First-principles data

amorphous Zr61Si20Ta19 oxide; r²SCAN+rVV10 (remark: a learned potential made the glass); density: 5.181 g/cm³; Young's modulus: 105.451 GPa; mean coordination of the cations: 5.750; mean bond length: 2.027 Å; formation energy: -3.364 eV/atom
a-Al2O3-SiO2-TiO2 (molar ratio 55:31:14); a learned potential; density: 2.843 g/cm³; number density: 81.749 atoms/nm³; mean coordination of the cations: 4.431
Ni6Sc12Te (Im-3); DFT-r2SCAN; density: 4.59 g/cm³
Ti3Fe4P4 (Immm); DFT-r2SCAN; density: 6.09 g/cm³
WRbCsO2F4 (Ama2); DFT-r2SCAN; density: 5.24 g/cm³; energy above competing phases: 7 meV/atom; cohesive energy: 4.96 eV/atom
TaCrO5 (Pnma); r²SCAN+U; density: 4.57 g/cm³
a-Si0.89Al0.11O0.99N0.63; r²SCAN+rVV10 (remark: a learned potential made the glass); density: 2.73 g/cm³
matlockite-type strontium chlorofluoride (P4/nmm); DFT-r2SCAN; density: 3.97 g/cm³; energy above competing phases: -57 meV/atom; cohesive energy: 4.93 eV/atom